Simulation summary

Calculations on Ni3Li in Pmm2 with HSEsol yield a calculated band gap of 0.0 eV.
Calculations on rhombohedral Ge4As2Te7(0001) deposited on hexagonal MoTe2(0001) with r2SCAN+rVV10 yield a work of separation of 0.28 J/m² and a shortest distance across of 3.85 Å.
Calculations on Tl2CdSnTe4 in I-42m with r2SCAN+rVV10 yield a bulk over shear modulus of 1.80, a longitudinal sound speed of 2.52 km/s, a transverse sound speed of 1.42 km/s, a mean sound speed of 1.58 km/s, a Debye temperature of 148 K and a minimum lattice thermal conductivity of 0.29 W/(m K).
With r2SCAN meta-GGA, we obtain for VSiCSn in Pmm2 a density of 4.803 g/cm³, a mean distance to the nearest neighbour of 2.214 Å, a lattice constant a of 3.241 Å, a lattice constant b of 3.416 Å, a lattice constant c of 13.10 Å and a mean distance from the V site to its 4 nearest neighbours of 2.610 Å.
With r2SCAN+rVV10, we obtain for C2H10N2O8P2Zn2 in C2/c a mean Bader charge (N) of -1.17 e, a mean Bader charge (H) of 0.34 e, a mean Bader charge (Zn) of 1.39 e, a mean Bader charge (C) of 0.28 e, a mean Bader charge (P) of 3.87 e and a mean Bader charge (O) of -1.52 e.
Calculations on VFeCoGe in F-43m with SevenNet-l3i5 (machine-learned potential) yield a lowest optical phonon at the zone centre (negative if imaginary) of 90.13 cm⁻¹.
Calculations on the interface between Ru3Ba and ZrO2 with r2SCAN with HSE06 band edges (remark: a learned potential made the glass; doubtful) yield a hole barrier of 4.267 eV.
Calculations on cubic RuAl(111) deposited on orthorhombic FeP2(010) with r2SCAN+rVV10 (remark: this method failed a lab check: work of separation) yield a work of separation of 4.23 J/m².
With r2SCAN + spin-orbit coupling, we obtain for hole carriers in Na3SmBr6 in R-3 a Seebeck coefficient at 600 K (doping 1e+18 per cm³) of 742 μV/K, a Seebeck coefficient at 600 K (doping 1e+19 per cm³) of 543 μV/K, a Seebeck coefficient at 600 K (doping 1e+20 per cm³) of 346 μV/K and a Seebeck coefficient at 600 K (doping 1e+21 per cm³) of 153 μV/K.
Calculations on CdIn2GeAs4 in I-42m with r2SCAN+rVV10 yield a field gradient Vzz (Ge) of 0.024 ×10²¹ V/m², a field gradient's asymmetry (Ge) of 0.00, a quadrupole coupling size (Ge) of 0.114 MHz, a highest NQR line (Ge) of 0.019 MHz, a field gradient Vzz (As) of 12.5 ×10²¹ V/m² and a field gradient's asymmetry (As) of 0.56.
With DFT (PBEsol), we obtain for KRbMg2Ag2Te4 in C222 a static permittivity of 12.
With HSE06 hybrid DFT, we obtain for Ni2Cu4Al in R3m (-2.4% biaxial strain in the (0001) plane) (remark: doubtful) a spin polarisation near the Fermi level of -14.83 %.
With r2SCAN+rVV10 with HSE06 band edges, we obtain for fluorine at the tellurium position (FTe) in zinc telluride (ZnTe) a zero phonon line (electron capture at charge 0) of 1.56 eV, a relaxation energy (electron capture at charge 0) of 1.27 eV, a mean phonon energy (electron capture at charge 0) of 9 meV, a lower bound on the Huang Rhys factor (electron capture at charge 0) of 149.1 and a classical barrier to nonradiative capture (electron capture at charge 0) of 0.02 eV.
Calculations on BaSr4Cu2N4 in P4/ncc with r2SCAN meta-GGA yield an energy above hull of 7 meV/atom, a cohesive energy of 3.90 eV/atom and a density of 4.63 g/cm³.
Calculations on GaZr2(PO4)3 in R-3c with r2SCAN shifted to the HSE06 gap yield a refractive index at 589 nm (across c) of 1.76 and a refractive index at 589 nm (along c) of 1.80.
Calculations on HfZrP2S2 in Imm2 with r2SCAN meta-GGA yield a shear modulus of 79.9 GPa, a Young's modulus of 197 GPa, a Poisson ratio of 0.23, a density of 6.12 g/cm³, a hydrostatic bulk modulus of 121 GPa and a universal anisotropy index of 0.32.
With HSE06 hybrid DFT, we obtain for Ba2RuPbS6 in P4/mmm (at 2 GPa) a density of states within about 0.2 eV of the Fermi level of 0.158 states/eV per atom and a largest spin moment on one atom of 2.144 μB.
Calculations on CaNpO2Br in P21/m with r2SCAN meta-GGA yield a cohesive energy of 5.73 eV/atom, a density of 5.99 g/cm³ and a formation energy with spin-orbit coupling of -2.999 eV/atom.
With r2SCAN meta-GGA, we obtain for a (031)-oriented surface of bismuth tungsten oxide (Bi2WO6) in Aea2 a surface energy of 0.7 J/m².
Calculations on Mg3Zn8In in P3m1 with r2SCAN meta-GGA yield an interband ε2 (0.5 eV) of 138, an interband ε2 (0.75 eV) of 134, an interband ε2 (1 eV) of 99, an interband ε2 (1.25 eV) of 65, an interband ε2 (1.5 eV) of 52 and an interband ε2 (2 eV) of 32.
With r2SCAN meta-GGA, we obtain for Nd2Ti2O7 in Fd-3m a shear modulus of 103 GPa and a Young's modulus of 264 GPa.
Calculations on GaNb2F11 in Ibam with r2SCAN shifted to the HSE06 gap yield a refractive index at 589 nm (along a) of 1.62, a refractive index at 589 nm (along b) of 1.70 and a refractive index at 589 nm (along c) of 1.69.
With r2SCAN+rVV10, we obtain for InSbSe in Cm a mean phonon frequency (In) of 114 cm-1, a mean phonon frequency (Sb) of 119 cm-1 and a mean phonon frequency (Se) of 128 cm-1.
Calculations on Ba2SrAl2As4 in C2/m (on the lattice of Ba2CaAl2As4) with HSE06 hybrid DFT yield a calculated band gap of 0.7 eV.